Computed values

Crystal; Space group; Method; r2SCAN electron-phonon resistivity at 300 K in the lowest-resistivity direction, including any SOC correction [μΩ-cm]
Zr2Ni3; Fdd2; r2SCAN; 81.47